Computed values

Crystal & Symmetry & System & Functional & Remark & κL along a in a single 100 nm grain [W/m·K] & Lattice thermal conductivity along the b axis within a single 100 nm grain [W/m·K] & Phonon thermal conductivity in the c direction inside one 100 nm grain [W/m·K] \\
\hline
CeHf7O16 & P-1 & at 600 K & DFT-r2SCAN & - & 2.8 & 2.7 & 2.5 \\
In₂SnSe & I4̄2d & at 300 kelvin & r2SCAN+rVV10 & - & 2.1 & 2.1 & 1.9 \\
MgCrO4 & Cmcm & at 600 K & DFT-r2SCAN & - & 5.3 & 3.3 & 3.0 \\
BaPtTe & P6₃/mmc & at 300 kelvin & r2SCAN+rVV10 & metallic, and in good metals electrons carry most of the heat; the lattice part leaves out scattering by electrons, so may be too high & 1.7 & 1.7 & 1.3 \\
K2Nd2IrO7 & R-3c & at 300 K & DFT-r2SCAN & - & 1.7 & 1.7 & 2.4 \\
MgCdSeS & R3m & at 300 kelvin & r2SCAN+rVV10 & - & 6.5 & 6.5 & 3.0 \\
SrCo₃(P₂O₇)₂ & P2₁/c & at 600 kelvin & r2SCAN+U & - & 1.7 & 1.5 & 1.7 \\
Na3MoO3F3 & R3 & at 300 K & DFT-r2SCAN & - & 1.9 & 1.9 & 1.5 \\
Sr₃DyRhO₆ & R3̄c & at 600 kelvin & DFT-r2SCAN & - & 1.9 & 1.9 & 3.2 \\
GdY₁₅O₂₄ & C2 & at 300 kelvin & DFT-r2SCAN & - & 5.1 & 5.3 & 5.3 \\
Mn₂GeSe₄ & I4̄2m & at 300 kelvin & r2SCAN+rVV10 & - & 1.8 & 1.8 & 3.3 \\
GeNb₂O₆ & Cc & at 600 kelvin & DFT-r2SCAN & - & 1.8 & 2.1 & 2.7 \\
americium arsenate & I4₁/a & at 600 kelvin & DFT-r2SCAN & - & 2.7 & 2.7 & 2.1 \\
CaNi₂TeO₆ & R3 & at 600 kelvin & r2SCAN+U & - & 2.9 & 2.9 & 2.6 \\
rhombohedral Lu₆UO₁₂ & - & at 600 kelvin & DFT-r2SCAN & - & 1.9 & 1.9 & 2.4 \\
ErAsTe & Pnma & at 600 K & DFT-r2SCAN & - & 1.6 & 2.3 & 1.2 \\
Rb2SnSi3O9 & P63/m & at 300 K & DFT-r2SCAN & - & 1.7 & 1.7 & 2.3 \\
MnInAlSe₄ & I4̄ & at 600 kelvin & r2SCAN+rVV10 & - & 1.4 & 1.4 & 2.0 \\
Y₂CF₂ & P3̄m1 & at 300 kelvin & DFT-r2SCAN & - & 6.2 & 6.2 & 4.0 \\
AgNbS₃ & Cmcm & at 300 kelvin & DFT-r2SCAN & - & 5.5 & 1.0 & 5.9 \\
γ0-lithium magnesium orthosilicate & - & at 300 kelvin & DFT-r2SCAN & - & 7.2 & 6.0 & 7.0 \\
Sr₂YCu₂AlO₇ & Ima2 & at 600 kelvin & DFT-r2SCAN & - & 1.1 & 1.8 & 2.3 \\
SmCrS₃ & Pnma & at 600 kelvin & DFT-r2SCAN & - & 1.2 & 3.0 & 1.4 \\
Tl₃Sc₃PaS₈ & R3̄m & at 300 kelvin & r2SCAN+rVV10 & - & 1.4 & 1.4 & 0.53 \\
Sr2MnHfO6 & I4/m & at 600 K & r2SCAN+U & - & 2.2 & 2.2 & 2.4 \\
MnP₂O₈ & C2/c & at 300 kelvin & r2SCAN+U & - & 9.1 & 5.7 & 3.8 \\
Sr₃SbN & P6₃/mmc & at 600 kelvin & r2SCAN+rVV10 & - & 0.66 & 0.66 & 2.5 \\
nickel trifluoride & R3̄ & at 600 kelvin & r2SCAN+U & - & 4.0 & 4.0 & 5.4 \\
MgRuO₄ & P2/c & at 600 kelvin & DFT-r2SCAN & - & 2.7 & 2.3 & 5.4 \\
CuMgP4O12 & C2/c & at 600 K & DFT-r2SCAN & - & 1.3 & 1.4 & 1.4 \\
ZnCoSi₂O₆ & C2/c & at 300 kelvin & r2SCAN+U & - & 3.1 & 2.7 & 6.2 \\
NaSr₃Be₃(BO₃)₃F₄ & R3m & at 300 kelvin & DFT-r2SCAN & - & 1.4 & 1.4 & 1.3 \\